{"compound": "P2S6V", "space_group": "No. 1", "method": "DFT-HSE06", "ε_inf": 7.84, "refractive index": 2.80, "linear birefringence": 0.713, "reflectivity below the band gap": 0.224, "electronic polarisability [Å³ per formula unit]": 31.7}
{"compound": "AlN(10-10)/Pt2Ga3 interface", "method": "DFT-r2SCAN", "interfacial energy [J/m²]": 1.53}
{"compound": "intermetallic BaMgZn2", "space_group": "No. 62", "method": "DFT-r2SCAN", "imaginary dielectric function ε2 (interband only) at 3 eV": 8.4, "imaginary dielectric function ε2 (interband only) at 5 eV": 2.8}
{"compound": "intermetallic Sc6InGa", "space_group": "No. 123", "method": "DFT-r2SCAN", "3d orbital population per Sc atom (occupied states)": 1.8, "centroid of the occupied Sc 3d PDOS (EF = 0) [eV]": -1.09, "5s orbital population per In atom (occupied states)": 1.2, "centroid of the occupied In 5s PDOS (EF = 0) [eV]": -5.93, "5p orbital population per In atom (occupied states)": 2.9, "centroid of the occupied In 5p PDOS (EF = 0) [eV]": -1.93}
{"compound": "film of V(100) (Im-3m) on LaAsTe(101) (Pnma)", "method": "r2SCAN+rVV10", "shortest interatomic distance across the interface [Å]": 2.46, "interface dipole [eV]": -0.210}
{"compound": "strontium rhodium boride (SrRh2B2)", "space_group": "No. 70", "method": "DFT-r2SCAN", "critical temperature for superconductivity with Coulomb parameter μ* = 0.10 [K]": 0.00, "critical temperature for superconductivity with Coulomb parameter μ* = 0.16 [K]": 0.00}
{"compound": "magnesium tantalum oxide (Mg3Ta2O8)", "space_group": "No. 15", "method": "DFT-r2SCAN", "energy above the hull (EAH) [meV atom⁻¹]": 57, "cohesive energy per atom [eV/atom]": 6.42, "ρ [g/cm3]": 5.84, "SOC-corrected formation energy [eV/atom]": -3.049}
{"compound": "tantalum iridium gallium antimonide (Ta2Ir2GaSb)", "space_group": "No. 122", "system": "at 300 K", "method": "DFT-r2SCAN", "median mean free path of heat-carrying phonons [nm]": 75, "median phonon group velocity (heat-carrying modes) [km s⁻¹]": 2.4, "median relaxation time of heat-carrying phonons [ps]": 27}